First-principles data

[PBEsol+DMFT] Co₆Hf₂B in No. 225: coefficient of the T-linear term in the electronic heat capacity = 32.535 mJ/(mol K²)
[PBEsol+DMFT] PtPdSe₂ in No. 47, on the lattice of PdPtS2: coefficient of the T-linear term in the electronic heat capacity = 0.384 mJ/(mol K²)